Simulation summary

With r2SCAN+rVV10 with HSE06 band edges, we obtain for the I4₁/amd Mo₂N(001)/P-42₁m BaSe₃(100) contact (remark: this method failed a lab check: a barrier's change between two metals on one substrate) an electron barrier of 1.12 eV and a hole barrier of 0.74 eV.
With r2SCAN+rVV10 with HSE06 band edges, we obtain for the Im-3m Mo(110)/Fd-3m Si(110) contact (remark: this method failed a lab check: a barrier's change between two metals on one substrate) an electron barrier of 0.43 eV and a hole barrier of 0.69 eV. In the lab, Mo on Si shows a Schottky barrier for electrons of 0.68 eV (n-type, typical value) and a Schottky barrier for holes of 0.42 eV (p-type diffused guard ring, heavily doped).
Calculations on Os(0001) on Si2N2O(110) (sinoite structure) with r2SCAN+rVV10 with HSE06 band edges yield an electron barrier of 4.16 eV.
Calculations on the Nb₂O₅(111) (B-type pentoxide structure)/Pt(001) interface with r2SCAN+rVV10 with HSE06 band edges yield an electron barrier of 1.04 eV.
Calculations on Hf2Ni on ZnO(10-10) with r2SCAN with HSE06 band edges (remark: this method failed its lab check) yield an electron barrier of -0.47 eV and a hole barrier of 2.96 eV.
With r2SCAN with HSE06 band edges, we obtain for V3Rh on InGaP2(001) (remark: this method failed its lab check) an electron barrier of 0.80 eV and a hole barrier of 0.94 eV.
Calculations on MgB₂/GaN(0001) with r2SCAN with HSE06 band edges (remark: this method failed its lab check) yield an electron barrier of 1.61 eV and a hole barrier of 1.54 eV.
With r2SCAN+rVV10 with HSE06 band edges, we obtain for the Pnma Co₂Si(100)/Fd-3m C(100) contact (remark: this method failed a lab check: a barrier's change between two metals on one substrate) an electron barrier of 4.40 eV and a hole barrier of 0.904 eV.
Calculations on ML ZrS₂ in contact with Pd(111) with r2SCAN+rVV10 with HSE06 band edges (remark: this method failed a lab check: a barrier's change between two contacts, against spectra) yield an electron barrier of 0.598 eV and a hole barrier of 1.388 eV.
With r2SCAN+rVV10 with HSE06 band edges, we obtain for the C2/m CoGe(001)/Fd-3m C(110) contact, fit 3 (remark: this method failed a lab check: a barrier's change between two metals on one substrate) an electron barrier of 4.34 eV and a hole barrier of 0.969 eV.
Calculations on the Pm-3m SrMg(110)/F-43m ZnTe(110) contact with r2SCAN+rVV10 with HSE06 band edges (remark: this method failed a lab check: a barrier's change between two metals on one substrate) yield an electron barrier of 0.97 eV and a hole barrier of 1.07 eV.
Calculations on the Cmcm TiSi₂(001)/C2/m HgCdO₂(11-1) contact with r2SCAN+rVV10 with HSE06 band edges (remark: this method failed a lab check: a barrier's change between two metals on one substrate) yield an electron barrier of 0.41 eV and a hole barrier of 1.44 eV.